α-tungstia in P4/nmm / r2SCAN meta-GGA / volume of the conventional unit cell 112.1 Å³ / number of formula units Z 2 / volume per atom 14.01 Å³
tetragonal Cs3Fe3O4F4 in P-4 / r2SCAN+rVV10 / volume of the conventional unit cell 293.7 Å³ / number of formula units Z 1
orthorhombic TiAg4 in Immm / DFT (PBEsol) (remark: doubtful: it relaxed to a cell whose proportions differ from the given one's by over 8%) / volume of the conventional unit cell 164.3 Å³ / number of atoms in the cell 10
hexagonal BaS (barium monosulfide) in P63/mmc / BEEF-vdW / volume of the conventional unit cell 132.7 Å³ / number of formula units Z 2